Calculated properties

tantalum iron silicide Ta₄Fe₄Si₇ (I4/mmm) by r2SCAN+DMFT at 600 K with a fixed double counting => minimum of the magnetic-ion character at the VBM and at the CBM (DMFT, 0 if gapless or if the gap is set by a wide band) 0.00 %
Ba3Ti2O6 (I4/mmm) by PBEsol+DMFT at 600 K => minimum of the magnetic-ion character at the VBM and at the CBM (DMFT, 0 if gapless or if the gap is set by a wide band) 0.00 %
Lu-Ni-Ga compound LuNiGa (Pnma) by PBEsol+DMFT at 600 K with a fixed double counting => minimum of the magnetic-ion character at the VBM and at the CBM (DMFT, 0 if gapless or if the gap is set by a wide band) 0.00 %
MgV2Pd2 (I4/mmm), double counting: fixed, bands: r2scan, kelvin: 600 by r2SCAN+DMFT at 600 K with a fixed double counting => minimum of the magnetic-ion character at the VBM and at the CBM (DMFT, 0 if gapless or if the gap is set by a wide band) 0.00 %